Simulation summary

- AlAsGaSb [P3m1]: r2SCAN cell volume V 310.7 Å³, number of atoms in the cell 12, volume per atom 25.90 Å³
- Al2CIn [R-3m]: r2SCAN conventional cell volume (hexagonal axes) 192.0 Å³, number of formula units Z 3
- SrAl2TiO6 [I-42m]: RPBE volume of the unit cell 210.1 Å³, number of atoms in the cell 20, volume per atom 10.51 Å³
- MoP2Ti [P-3m1]: HISS cell volume V (Z = 1) 56.96 Å³
- AlCdInTe4 [I-4]: HISS+SOC cell volume V (Z = 2) 482.2 Å³, volume per atom 34.45 Å³
- w-BN [P63mc]: rSCAN unit cell volume 23.41 Å³, number of atoms in the cell 4, volume per atom 5.854 Å³
- As3Ga3In2N2 [C2]: PBEsol cell volume (20 atoms) 383.1 Å³
- HfVCN [R3m]: r2SCAN conventional cell volume (hexagonal axes, Z = 3) 124.9 Å³, volume per atom 10.40 Å³
- F6GaNa3 [Fm-3m]: PET-OMat-S (machine-learned potential) conventional cell volume 551.1 Å³, number of atoms in the cell 40
- K2Na2ZrSe4 [C2/m]: PBEsol unit cell volume (Z = 2) 515.6 Å³, volume per atom 28.64 Å³
- AgCu5Sn2 [Pm]: PET-OMAD-S (machine-learned potential) cell volume V (Z = 1) 116.5 Å³, volume per atom 14.57 Å³
- Au2O3 [Fdd2]: PBE unit cell volume 556.2 Å³, number of formula units Z 8
- MgNaSb [P4/nmm]: PET-MAD-S 1.6 (machine-learned potential) volume of the conventional unit cell 163.2 Å³, number of formula units Z 2, volume per atom 27.20 Å³
- half-Heusler BiDyPd: PBEsol (remark: not the ground state) unit cell volume (12 atoms) 293.8 Å³
- Nb2MnPd [P4/mmm]: r2SCAN conventional cell volume (Z = 1) 61.29 Å³
- In2Pt2Sr [C2/m]: r2SCAN conventional cell volume (10 atoms) 239.1 Å³, volume per atom 23.91 Å³
- CaNO2Ta [I4/mcm]: MACE-MPA-0+D3(BJ) (machine-learned potential) unit cell volume (Z = 4) 247.0 Å³
- O6RbScSe2 [P63mc]: PBE+D3 cell volume (Z = 2) 335.4 Å³, volume per atom 16.77 Å³
- GeSeTe [C2/m]: rev-vdW-DF2 unit cell volume (12 atoms) 326.3 Å³
- Ni2AsSb [P-6m2]: MACE-MPA-0 (machine-learned potential) volume of the unit cell 64.64 Å³, number of formula units Z 1, volume per atom 16.16 Å³
- Fe3Ni2 [R-3m]: EAM (force field) unit cell volume (hexagonal axes, Z = 3) 171.0 Å³
- AlO3Y [R32]: PBEsol volume of the unit cell (hexagonal axes) 339.4 Å³, number of atoms in the cell 30
- BIn32P31 [P-43m]: r2SCANh cell volume V 1620 Å³, number of formula units Z 1
- FeN2 [Pnnm]: r2SCAN (remark: doubtful: it relaxed to a cell whose proportions differ from the given one's by over 8%) unit cell volume 48.66 Å³, number of atoms in the cell 6